Computed values

[r2SCAN meta-GGA] AuAg₂In (P-3m1): unit cell volume = 75.60 Å³, number of formula units Z = 1